Calculated properties

rSCAN predicts that tungsten mononitride (WN) (Pnma, #62) has a unit cell volume (Z = 4) of 80.72 Å³.